Calculated properties

Formula & Space group & Theory & Result \\
\hline
SnC$_{2}$ & No. 205 & r2SCAN & cell volume (Z = 4) 157.9 Å³; volume per atom 13.16 Å³ \\
cubic PbTiO3 & Pm-3m & PBE & volume of the conventional unit cell (5 atoms) 62.40 Å³ \\